{"compound": "Nb2As", "space_group": "Pnma", "method": "r²SCAN", "E_above_hull [meV atom⁻¹]": 55, "atomization energy per atom [eV/atom]": 5.83, "N(E_F) [per eV per atom]": 0.52, "bare electronic specific heat coefficient γ [mJ/(mol K²)]": 3.69, "D_calc [g/cm3]": 8.48}
{"compound": "Nb2Pd9Al", "space_group": "P4/mmm", "method": "r²SCAN", "E_above_hull [meV atom⁻¹]": 45, "atomization energy per atom [eV/atom]": 4.92, "N(E_F) [per eV per atom]": 0.69, "bare electronic specific heat coefficient γ [mJ/(mol K²)]": 19.4, "D_calc [g/cm3]": 10.77}
{"compound": "V4CaO8", "space_group": "Cm", "method": "r²SCAN", "E_above_hull [meV atom⁻¹]": 83, "atomization energy per atom [eV/atom]": 6.08, "N(E_F) [per eV per atom]": 0.09, "bare electronic specific heat coefficient γ [mJ/(mol K²)]": 2.7, "D_calc [g/cm3]": 4.46}
{"compound": "Al3RuY3", "space_group": "C2/m", "method": "r²SCAN", "E_above_hull [meV atom⁻¹]": 71, "atomization energy per atom [eV/atom]": 4.71, "N(E_F) [per eV per atom]": 0.63, "bare electronic specific heat coefficient γ [mJ/(mol K²)]": 10.43, "D_calc [g/cm3]": 4.68}
{"compound": "TiMg7", "space_group": "Fm-3m", "method": "r²SCAN", "E_above_hull [meV atom⁻¹]": 76, "atomization energy per atom [eV/atom]": 2.01, "N(E_F) [per eV per atom]": 0.50, "bare electronic specific heat coefficient γ [mJ/(mol K²)]": 9.36, "D_calc [g/cm3]": 2.08}
{"compound": "Al", "space_group": "Fm-3m", "method": "r²SCAN", "E_above_hull [meV atom⁻¹]": 0.0, "atomization energy per atom [eV/atom]": 3.59, "N(E_F) [per eV per atom]": 0.37, "bare electronic specific heat coefficient γ [mJ/(mol K²)]": 0.88, "D_calc [g/cm3]": 2.82, "lab value": "cohesive energy 326.4 kJ/mol (atomisation enthalpy), Sommerfeld coefficient 1.36 mJ/(mol K²) (fcc), density 2.7 g/cm³ (fcc)"}
{"compound": "Sm-type terbium metal (Tb)", "method": "r²SCAN", "E_above_hull [meV atom⁻¹]": 0.0, "N(E_F) [per eV per atom]": 0.86, "bare electronic specific heat coefficient γ [mJ/(mol K²)]": 2.02, "D_calc [g/cm3]": 8.11, "net moment of the non-4f electrons [μB per formula unit]": 0.00, "lab value": "Tb (P63/mmc): Sommerfeld coefficient 4.3 mJ/(mol K²); Tb (hexagonal, P63/mmc): density 8.25 g/cm³ (298 K)"}
{"compound": "LaScPt2Ga2", "space_group": "P-3m1", "method": "r²SCAN", "E_above_hull [meV atom⁻¹]": 0.0, "atomization energy per atom [eV/atom]": 5.32, "N(E_F) [per eV per atom]": 0.56, "bare electronic specific heat coefficient γ [mJ/(mol K²)]": 7.98, "D_calc [g/cm3]": 9.90, "formation energy per atom including spin-orbit coupling [eV/atom]": -1.146}
{"compound": "RhV4", "space_group": "C2/m", "method": "r²SCAN", "E_above_hull [meV atom⁻¹]": 54, "atomization energy per atom [eV/atom]": 5.08, "N(E_F) [per eV per atom]": 0.69, "bare electronic specific heat coefficient γ [mJ/(mol K²)]": 8.20, "D_calc [g/cm3]": 7.70}
{"compound": "YSc2Sn", "space_group": "P4/mmm", "method": "r²SCAN", "E_above_hull [meV atom⁻¹]": 102, "atomization energy per atom [eV/atom]": 4.33, "N(E_F) [per eV per atom]": 0.64, "bare electronic specific heat coefficient γ [mJ/(mol K²)]": 6.04, "D_calc [g/cm3]": 4.93, "formation energy per atom including spin-orbit coupling [eV/atom]": -0.469}
{"compound": "Al2Dy3", "space_group": "P42/mnm", "method": "r²SCAN", "E_above_hull [meV atom⁻¹]": 15, "N(E_F) [per eV per atom]": 0.69, "bare electronic specific heat coefficient γ [mJ/(mol K²)]": 8.10, "D_calc [g/cm3]": 7.02, "net moment of the non-4f electrons [μB per formula unit]": 0.00, "lab value": "Al2Dy3 (phase not stated): density 7.135 g/cm³ (X-ray density)"}
{"compound": "Co2CaGe2", "space_group": "P4/nmm", "method": "r²SCAN", "E_above_hull [meV atom⁻¹]": 100, "atomization energy per atom [eV/atom]": 4.16, "N(E_F) [per eV per atom]": 0.62, "bare electronic specific heat coefficient γ [mJ/(mol K²)]": 7.35, "D_calc [g/cm3]": 6.27}
{"compound": "Al3Cr", "space_group": "I4/mmm", "method": "r²SCAN", "E_above_hull [meV atom⁻¹]": 0.0, "atomization energy per atom [eV/atom]": 3.77, "N(E_F) [per eV per atom]": 0.27, "bare electronic specific heat coefficient γ [mJ/(mol K²)]": 2.56, "D_calc [g/cm3]": 3.75}
{"compound": "Fe9Ta2La", "space_group": "R-3m", "method": "r²SCAN", "E_above_hull [meV atom⁻¹]": 84, "atomization energy per atom [eV/atom]": 5.11, "N(E_F) [per eV per atom]": 0.65, "bare electronic specific heat coefficient γ [mJ/(mol K²)]": 18.4, "D_calc [g/cm3]": 9.72, "formation energy per atom including spin-orbit coupling [eV/atom]": 0.038}
{"compound": "SnAsTe3", "space_group": "P21/m", "method": "r²SCAN+rVV10", "E_above_hull [meV atom⁻¹]": 36, "atomization energy per atom [eV/atom]": 2.89, "N(E_F) [per eV per atom]": 0.38, "bare electronic specific heat coefficient γ [mJ/(mol K²)]": 4.50, "D_calc [g/cm3]": 6.14, "formation energy per atom including spin-orbit coupling [eV/atom]": -0.081}
{"compound": "SnPtFeO6", "space_group": "P42nm", "method": "r²SCAN+U", "E_above_hull [meV atom⁻¹]": 54, "N(E_F) [per eV per atom]": 0.24, "bare electronic specific heat coefficient γ [mJ/(mol K²)]": 5.04, "D_calc [g/cm3]": 7.66, "formation energy per atom including spin-orbit coupling [eV/atom]": -1.329}